{"formula": "HfTe₂O₆", "sg": "Pa3̄, cubic", "xc": "r²SCAN+rVV10", "volume [Å³/atom]": 18.6}